First-principles data

formula  symmetry  theory  cell volume V (hexagonal axes) [Å³]  number of formula units Z
KScO2  R-3m  r2SCAN meta-GGA  163.6  3